* ScMnPd₂ (Fm-3m): r²SCAN density of states at the Fermi level 0.53 per eV per atom
* GdAt₂Br (C2/m): r²SCAN+rVV10 shifted to the HSE06 gap n∞ 2.06, optical dielectric constant 4.25, refractive index at a wavelength of 589 nm 2.15, long-wavelength birefringence 0.093, birefringence (λ = 589 nm) 0.115, reciprocal dispersive power 17
* CaNiGa₆ (P4/mmm): r²SCAN E_f -0.40 eV per atom
* Zn₃GaAlSe₆ (R3): r²SCAN elastic constant C15 -0.1 GPa